{"formula": "Zr3Zn2Ga", "sg": "Cmmm", "xc": "r²SCAN", "resistivity × MFP, worst axis [×10⁻¹⁶ Ω m²]": 22.1}
{"formula": "InP", "case": "Ti migration by the interstitial mechanism, zinc-blende, charge +2, unpaired electrons: 2", "xc": "RPA+ on r2SCAN's orbitals", "activation energy for 3D migration [eV]": 1.17}
{"formula": "tetragonal Ta₅WCo₄", "sg": "P4/mmm", "xc": "LDA", "electronic DOS in a window of about ±0.2 eV centered on the Fermi energy [states/eV per atom]": 1.089}
{"formula": "orthorhombic SiAs2", "sg": "Pbam", "case": "N on As's site, site 4g at 0.17 0.29 0, in the growth that favours it most", "xc": "r2SCAN+rVV10 with HSE06 band edges", "formation energy E_f of the defect with charge 0 for a Fermi level at the top of the valence band [eV]": 1.53}